Simulation summary

Na₃Cu₃P₂Se₂S₆ (space group #1); r2SCAN; unit-cell volume 334.8 Å³; number of atoms in the cell 16
tetradymite-type Sb2Te2Se (space group R-3m); r²SCAN+rVV10; conventional cell volume (hexagonal axes, Z = 3) 465.8 Å³
Cd3ZnTe2Se2 (space group C2); r2SCAN; unit cell volume (16 atoms) 479.6 Å³
cesium copper iodide CsCu₂I₃ (space group #63); r2SCAN; conventional cell volume (Z = 4) 857.5 Å³
MgCd2Hg2Te5 (space group Imm2); MACE-MPA-0 (machine-learned potential); unit cell volume 730.1 Å³; number of formula units Z 2
InWO4 (space group Cmmm); r²SCAN+rVV10; unit cell volume (Z = 2) 143.9 Å³
lutetium gallium oxide Lu₅Ga₃O (space group #140); r2SCAN; volume of the conventional unit cell 765.0 Å³; number of atoms in the cell 36; volume per atom 21.25 Å³
lead magnesium selenide PbMgSe₂ (space group #166); r2SCAN; cell volume (hexagonal axes, 12 atoms) 298.8 Å³
K2NaFeO3 (space group Cmce); r2SCAN; unit-cell volume (56 atoms) 924.6 Å³
SrMg3SnN4 (space group P42/m); r²SCANh; unit cell volume 503.6 Å³; number of atoms in the cell 36
yttrium niobium selenide YNbSe₄ (space group #88); vdW-DF; volume of the conventional unit cell 682.5 Å³; number of atoms in the cell 24
ordered Mg₀.₄Zn₀.₆O (space group #166); r2SCAN; cell volume (hexagonal axes, 30 atoms) 286.8 Å³
Zr2NbReC4 (space group P63/mmc); r2SCAN; volume of the conventional unit cell (16 atoms) 186.4 Å³; volume per atom 11.65 Å³
Sr2SiO4 (space group I4/mmm); r2SCAN; unit-cell volume (14 atoms) 168.0 Å³
NbFeAl2 (space group Pbam); r2SCAN; conventional cell volume (48 atoms) 711.8 Å³
Sc5TiC4 (space group C2/m); r2SCAN; unit-cell volume (Z = 2) 298.2 Å³
BiTiO3 (space group P4mm); MACE-MPA-0 (machine-learned potential); unit cell volume (Z = 1) 65.18 Å³
barium palladium germanide BaPd₂Ge (space group #62); r2SCAN; conventional cell volume (16 atoms) 346.6 Å³
cesium vanadium selenide Cs₂VSe₃ (space group #12); r²SCAN+rVV10; cell volume 875.8 Å³; number of formula units Z 4; volume per atom 36.49 Å³
In3AlN4 (space group R-3m); r²SCAN+rVV10; unit cell volume (hexagonal axes) 274.6 Å³; number of atoms in the cell 24; volume per atom 11.44 Å³
bismuth manganese fluoride BiMnF₈ (space group #12); r²SCAN+U; cell volume (Z = 2) 279.0 Å³
Cu₂ZnSiS₃Te (space group #1); PET-OMat-S (machine-learned potential); cell volume V (Z = 2) 325.0 Å³; volume per atom 20.31 Å³
strontium chromium oxide Sr₃Cr₂O₈ (space group #166); r2SCAN; conventional cell volume (hexagonal axes, 39 atoms) 543.9 Å³; volume per atom 13.95 Å³
CdFe2O4 (space group Imma); HSE06; cell volume (Z = 4) 326.0 Å³
usovite-type Ba₂CaCuV₂F₁₄; r²SCAN+U; unit-cell volume 1098 Å³; number of formula units Z 4
BiCu2O2(PO4) (space group Pnma); r²SCAN+rVV10; volume of the conventional unit cell 470.8 Å³; number of atoms in the cell 40
Sr2NiH6 (space group Cmce); r2SCAN; unit cell volume 403.6 Å³; number of formula units Z 4; volume per atom 11.21 Å³
MgZr3 (space group Pm-3m); PBEsol; unit cell volume (Z = 1) 86.27 Å³; volume per atom 21.57 Å³
Zr2Rh2AsP (space group P-4m2); SevenNet-0 (machine-learned potential); unit cell volume (6 atoms) 111.7 Å³
Sc₃AsS₃ (space group #11); HSE06; unit cell volume (14 atoms) 286.7 Å³
Ti-Nb-Al compound TiNb₂Al (space group #131); HISS; volume of the conventional unit cell 135.2 Å³; number of atoms in the cell 8; volume per atom 16.90 Å³
In₆N₃PAs₂ (space group #157); SG4; cell volume (12 atoms) 249.3 Å³